crystal, space group, case, functional, remark, result
V5W11, P4/mmm, -, r2SCAN, -, reflectance (450 nm) 54 %; reflectance (550 nm) 54 %; reflectance (633 nm) 58 %; reflectance (650 nm) 58 %
Cu8GeS6, Pmn21, -, r2SCAN, -, band gap's slope at 300 K (by vibrations at a fixed lattice) -0.20 meV/K; band gap's zero point shift (by vibrations at a fixed lattice) -68 meV; band gap's shift at 300 K (by vibrations at a fixed lattice) -101 meV
Ba2Pt2Al, R-3m, -, r2SCAN+rVV10, -, field gradient Vzz (Ba) -4.67 ×10²¹ V/m²; field gradient's asymmetry (Ba) 0.00; quadrupole coupling size (Ba) 26.6 MHz; highest NQR line (Ba) 13.3 MHz; field gradient Vzz (Al) 2.76 ×10²¹ V/m²; field gradient's asymmetry (Al) 0.00
Ga2TeSe2, I41md, Pr on Ga's site, r2SCAN+rVV10 with HSE06 band edges, -, zero phonon line (hole capture at charge -2) 1.96 eV; relaxation energy (hole capture at charge -2) 0.64 eV; mean phonon energy (hole capture at charge -2) 13 meV; classical barrier to nonradiative capture (hole capture at charge -2) 0.68 eV; emission peak if radiative (hole capture at charge -2) 1.32 eV; emission width at 300 K (hole capture at charge -2) 0.43 eV
BaPtAg, P-6m2, -, r2SCAN, -, elastic constant (C11) 101 GPa; elastic constant (C12) 75.2 GPa; elastic constant (C13) 32.2 GPa; elastic constant (C33) 65.0 GPa; elastic constant (C44) 20.0 GPa
SrAg2Al5, Immm, -, r2SCAN, -, plasma energy 5.4 eV; root mean square Fermi speed 0.93 ×10⁶ m/s; coupling weighted logarithmic mean phonon energy 17 meV; coupling weighted root mean square phonon energy 22 meV; lambda times mean square phonon energy 160 meV²; phonon energy below which half of lambda lies 19 meV
calcite-type scandium orthoborate, R-3c, Zr incorporated on the Sc sublattice (Zr_Sc), r2SCAN with HSE06 band edges, further charges may be stable, unpaired electrons (charge +1) 0.00; unpaired electrons (charge 0) 1
Tl4SrBr6, R-3c, -, r2SCAN+rVV10, -, mean Bader basin volume (Tl) 32.8 Å³; mean Bader basin volume (Sr) 18.2 Å³; mean Bader basin volume (Br) 38.1 Å³
LaC2, I4/mmm, on the lattice of EuC2, r2SCAN, -, lowest optical phonon at the zone centre (negative if imaginary) 293.7 cm⁻¹
LiScP2O7, P21, -, r2SCAN, -, refractive indices for light polarised (at θ = 11° from z and φ = 0° from x) 1.614; refractive indices for light polarised (along b) 1.635; refractive indices for light polarised (at θ = 79° from z and φ = 180° from x) 1.651
Sr2Pd4Sn3Bi, P-4m2, -, r2SCAN, -, "electrons per atom (filled shells, Bi 6s) 1.8; band centre from the Fermi level (filled shells, Bi 6s) -11.24 eV; electrons per atom (filled shells, Bi 6p) 3.5; band centre from the Fermi level (filled shells, Bi 6p) -3.16 eV"
Mn5O9F, P1, -, r2SCAN+U+rVV10, -, magnetic moment 1.1 μB per atom
PtSi4P4, P1, -, r2SCAN, -, "electrons per atom (filled shells, Pt 5d) 8.8; band centre from the valence band top (filled shells, Pt 5d) -4.83 eV; electrons per atom (filled shells, Si 3p) 2.5; electrons per atom (filled shells, P 3p) 3.6; band centre from the valence band top (filled shells, P 3p) -5.06 eV"
Ga4SbAs3, P-43m, Sb vacancy defect (v_Sb), r2SCAN+rVV10 with HSE06 band edges, further charges may be stable, transition level above valence band (+1/-1) 0.37 eV; transition level below conduction band (+1/-1) 0.46 eV
Ba3IrO5, C2/c, -, r2SCAN, -, volume 17 Å³ per atom
BaSn(BO3)2, R-3, -, r2SCAN, -, "rms displacement at 298 K (Ba, c) 0.092 Å; rms displacement at 298 K (Ba, perpendicular to c) 0.100 Å; rms displacement at 298 K (Sn, c) 0.088 Å; rms displacement at 298 K (Sn, perpendicular to c) 0.065 Å; rms displacement at 298 K (B, c) 0.096 Å; rms displacement at 298 K (B, perpendicular to c) 0.077 Å"